Task: estimate the PBEsol result for Al4Ga4P3As4Sb in Pm, no. 6.
Answer: volume of the unit cell (16 atoms) 359.8 Å³

Task: estimate the r2SCAN result for AgNi2SbTe2 in P63/mmc, no. 194.
Answer: volume of the conventional unit cell 243.7 Å³ and number of formula units Z 2

Task: estimate the r2SCAN result for disilver selenide in Cmcm, no. 63.
Answer: unit cell volume 274.7 Å³ and number of formula units Z 4

Task: estimate the SevenNet-0 (machine-learned potential) result for ordered Hf0.5Zr0.5O2 in P4/nmm, no. 129.
Answer: unit cell volume (12 atoms) 133.6 Å³

Q: What does MS2 give for Ta2Mo5 in R-3m?
A: The volume of the conventional unit cell (hexagonal axes, Z = 3) is 337.6 Å³ and the volume per atom is 16.08 Å³.

Q: What does r2SCAN+D4 give for LiAlSi2O6 in I-4, no. 82?
A: The volume of the unit cell (40 atoms) is 479.6 Å³.

Task: estimate the MACE-MPA-0 (machine-learned potential) result for Na2TaNbO6 in C2, no. 5.
Answer: unit cell volume 281.9 Å³ and number of formula units Z 2

Q: What does PBE give for kieserite-type MgH2SeO5?
A: The cell volume V is 405.0 Å³, the number of formula units Z is 4 and the volume per atom is 11.25 Å³.

Q: What does SevenNet-0 (machine-learned potential) give for FePt4Ni2Pd in Pm, no. 6?
A: The volume of the conventional unit cell (Z = 1) is 110.9 Å³.

Q: What does PBE+U give for TlFeVF6 in Imma, no. 74?
A: The conventional cell volume is 599.0 Å³, the number of formula units Z is 4 and the volume per atom is 16.64 Å³.

Q: What does r2SCAN+U give for BaSrTiF6 in P3m1, no. 156?
A: The conventional cell volume (9 atoms) is 141.5 Å³.

Task: estimate the PBEsol result for SrCa2Mg3O6 in C2/m, no. 12.
Answer: unit cell volume (Z = 2) 292.2 Å³

Q: What does r2SCAN give for Li3Ga2 in R-3m?
A: The volume of the unit cell (hexagonal axes) is 223.2 Å³ and the number of atoms in the cell is 15.

Task: estimate the r2SCAN result for Cd2SnGeO6 in R3.
Answer: cell volume V (hexagonal axes) 338.5 Å³ and number of formula units Z 3

Q: What does PBEsol give for TlPbTeI in R3m?
A: The conventional cell volume (hexagonal axes) is 444.5 Å³, the number of formula units Z is 3 and the volume per atom is 37.04 Å³.

Q: What does r2SCAN give for Y6Zn5Sn in Immm, no. 71?
A: The unit cell volume is 559.9 Å³, the number of formula units Z is 2 and the volume per atom is 23.33 Å³.

Task: estimate the PBEsol result for Rb4SbAsSn2H2 in Pm, no. 6.
Answer: cell volume (Z = 1) 324.5 Å³

Q: What does rev-vdW-DF2 give for YCBr in C2/m, no. 12?
A: The unit cell volume is 256.3 Å³ and the number of formula units Z is 4.

Task: estimate the LDA result for MgInP2C2 in Pmm2.
Answer: unit cell volume 99.72 Å³ and number of atoms in the cell 6

Task: estimate the rev-vdW-DF2 result for Al5GaS6 in Cm.
Answer: unit cell volume (24 atoms) 526.6 Å³ and volume per atom 21.94 Å³

Task: estimate the r2SCAN+rVV10 result for NaGaGeSe4 in I-4.
Answer: volume of the conventional unit cell 371.0 Å³ and number of formula units Z 2

Q: What does MACE-MPA-0 (machine-learned potential) give for Sn4S7Te in R3m, no. 160?
A: The unit cell volume (hexagonal axes) is 910.5 Å³, the number of formula units Z is 3 and the volume per atom is 25.29 Å³.

Q: What does MACE-MPA-0 (machine-learned potential) give for CdZn4Se3Te2 in Cm?
A: The unit-cell volume is 544.9 Å³ and the number of formula units Z is 2.

Q: What does r2SCAN give for Mn3FeSn2F12 in C2, no. 5?
A: The unit cell volume is 536.4 Å³, the number of formula units Z is 2 and the volume per atom is 14.90 Å³.